DFT results

When Ni$_{2}$LaBaSb$_{2}$ [#164] is calculated with r2SCAN+rVV10, the stiffness coefficient c$_{11}$ is 121 GPa, the stiffness coefficient c$_{12}$ is 74.8 GPa, the stiffness coefficient c$_{13}$ is 41.8 GPa, the stiffness coefficient c$_{33}$ is 101 GPa, the stiffness coefficient c$_{44}$ is 36.0 GPa and the stiffness coefficient c$_{14}$ is -0.8 GPa. When Fe3RhO [Pm-3m] is calculated with r²SCAN, the Drude plasma frequency is 3.46 eV, the r.m.s. Fermi speed is 2.50 ×10⁵ m/s, the electrical resistivity times electron MFP is 11.8 ×10⁻¹⁶ Ω m² and the current spin polarisation P is -23 %. We ran r²SCAN on ZrGaH [Pnma] and found that its absorption cross section per unit volume of a small sphere in water from 400 to 700 nm is 13 μm²/μm³ and its absorption cross section per unit volume of a small sphere in water from 700 to 1350 nm is 5.0 μm²/μm³. We ran SevenNet-0 (machine-learned potential) on Al3In5O12 [Imm2] and found that its B$_{0}$ is 144 GPa. We ran r2SCAN+rVV10 on P213 RhSi(100) on P21/c HfO2(11-1) and found that its shortest film–substrate distance is 1.69 Å and its interface dipole is 0.644 eV. When CuLaBaS$_{2}$Te [#63] is calculated with PET-OMAD-S (machine-learned potential), the E$_{f}$ is -1.54 eV per atom. We ran r2SCAN+rVV10 on C$_{10}$H$_{11}$Cl$_{4}$CuN$_{3}$ [#2] and found that its Cu-site V$_{zz}$ is -11.3 ×10²¹ V/m², its quadrupole asymmetry parameter for copper is 0.07, its Cu NQCC (absolute value) is 59.9 MHz and its highest ν$_{NQR}$(Cu) is 30.0 MHz. When C-site Sb in 3C-carborundum is calculated with HSE (remark: further charges may be stable), the donor ionization energy (+/0) is 0.04 eV. When Au$_{3}$K$_{2}$RbSb$_{2}$ [#166] is calculated with r2SCAN shifted to the HSE06 gap with spin–orbit coupling, the calculated absorption onset relative to the band gap is 0.12 eV, the photon energy hν at the 10 per micron onset of direct absorption is 1.88 eV, the α at 589 nm (direct transitions only) is 19 per μm and the ideal solar conversion efficiency of a 0.5 micron thick PV cell without phonon-assisted absorption is 28.9 %. We ran r²SCAN on Sn$_{3}$Pt$_{2}$PdLaCa$_{2}$ [#38] and found that its modulus of rigidity (G) is 39.2 GPa, its tensile modulus is 102 GPa, its Poisson's ratio is 0.31, its D$_{calc}$ is 8.69 g/cc, its hydrostatic bulk modulus is 87.5 GPa and its universal anisotropy factor A$_{U}$ is 0.12. We ran r2SCAN shifted to the HSE06 gap on wurtzite-stannite ZnAg$_{2}$GeS$_{4}$ and found that its index of refraction for a-polarized light (589 nm) is 2.60, its refractive index n$_{b}$ at 589 nm is 2.69 and its refractive index n in the crystallographic c direction at λ = 589 nm is 2.70. We ran HSE on the (110) surface of Sr2CrTaO6 [Fm-3m] (ending in half a plane of O over Sr2CrTaO2, from the bulk band edges) and found that its surface IP is 6.69 eV. We ran r²SCAN on RuSr$_{3}$O$_{6}$ [#1] and found that its saturation magnetisation μ_0M_s is 0.056 T and its spin polarisation P(E$_{F}$) is 72 %. We ran r2SCAN+rVV10 on Y5Ir2Te2 [Cmce] and found that its magnetic moment is 0.11 μB per atom. We ran r²SCAN on PdTi$_{2}$N [#63] and found that its Ti 3d contribution to N(E$_{F}$) in states per eV per Ti atom is 0.71, its Pd 4d contribution to N(E$_{F}$) in states per eV per Pd atom is 0.18 and its N 2p contribution to N(E$_{F}$) in states per eV per N atom is 0.040. When the (1 1 2) surface plane of AlMnFe$_{2}$ [#139] is calculated with r²SCAN, the WF is 4.65 eV. We ran HSE on Rb2HgSiSe4 [I-42m] and found that its calculated direct band gap is 2.86 eV and its calculated band gap including spin-orbit coupling is 2.72 eV. When KBiIn2Cl6 [R3] is calculated with HSE, the calculated band-gap energy is 3.47 eV. When B-site Si in K$_{2}$ZrB$_{2}$O$_{6}$ [#166] is calculated with r2SCAN with HSE06 band edges (remark: further charges may be stable), the zero-phonon line (ZPL) for hole capture at q = -1 is 3.03 eV, the Franck-Condon shift d$_{FC}$ for capture of a hole by a center of charge -1 is 1.71 eV, the avg. phonon energy (h⁺ capture at q = -1) is 91 meV, the lower-bound estimate of the Huang–Rhys parameter S for hole trapping in charge state -1 is 18.9, the classical activation energy for non-radiative capture of a hole by the defect with charge -1 is 0.26 eV and the photoluminescence peak energy for radiative recombination of a valence-band hole with the defect in charge state -1 is 1.33 eV. We ran r²SCAN on AlCo$_{5}$ [#189] and found that its E$_{f}$ is -0.07 eV per atom. When Al$_{5}$Ag$_{7}$Ba [#44] is calculated with r²SCAN, the reflectivity for light of wavelength 450 nm is 64 %, the reflectivity for light of wavelength 550 nm is 66 %, the reflectivity for light of wavelength 633 nm is 68 % and the reflectivity for light of wavelength 650 nm is 69 %. When the (1 3 1) surface plane of MnBaO$_{2}$Se [#63] (MnO-terminated, with O beneath, from the bulk band edges) is calculated with HSE, the E$_{vac}$ − E$_{CBM}$ is 4.14 eV. We ran DFT-LDA on ordered Ba$_{0.25}$Sr$_{0.75}$S [#123] (remark: doubtful: it includes the strain energy of another functional's geometry) and found that its E$_{f}$ is -2.27 eV per atom. When AuCuHf [#107] is calculated with r²SCAN, the shortest Cu–Au bond length is 2.76 Å and the shortest Hf–Au bond length is 2.77 Å.